Calculated properties

hexagonal CoS (P6_3mc) by HSE06 → calculated lowest direct bandgap 2.53 eV
8H-SiC (P63mc) by GW (G0W0@r2SCAN) → calculated lowest direct bandgap 4.21 eV, quasiparticle weight at the valence band maximum 0.80, quasiparticle residue at the bottom of the conduction band 0.83; vs measured: SiC (cubic, F-43m): smallest direct gap = 6.0 eV (300 K)
tetragonal LaMoO4 (P4/nbm) by HSE06 → calculated lowest direct bandgap 1.55 eV
MnP4O11 (P21/c) by HSE06 → calculated lowest direct bandgap 5.31 eV